Simulation summary

Experiment gives KN3 (I4/mcm) a formation enthalpy of -0.00358 eV/atom. GGA-PBE gives tetragonal potassium azide (space group I4/mcm) an E_f of -0.12 eV atom⁻¹.
r²SCAN predicts that Ba3LaCuAs4 (space group Pmn21) (no spin) has an E_f of -1.20 eV atom⁻¹.
r²SCAN gives AgNbO6PbZr (space group R3) an E_f of -2.40 eV atom⁻¹.
GGA-PBEsol predicts that In3Al4P4Bi3 (space group R3m) has an E_f of -0.12 eV atom⁻¹.
MS0 gives Al2InSb4Sc (space group P3m1) (2 + 2 superlattice) (remark: doubtful: it includes the strain energy of another functional's geometry) an E_f of -0.17 eV atom⁻¹.
HSE gives Be2MgO3 (space group Pnma) an E_f of -2.78 eV atom⁻¹.
HSE gives CdHgS4Sn2 (space group I-42m) (remark: doubtful: it includes the strain energy of another functional's geometry) an E_f of -0.23 eV atom⁻¹.
In the lab, InS (Pnnm) shows a formation enthalpy of -33.6 kcal/mol, or -0.729 eV/atom (298 K, combustion calorimetry). r²SCAN predicts that InS (space group P63/mmc) has an E_f of -0.71 eV atom⁻¹.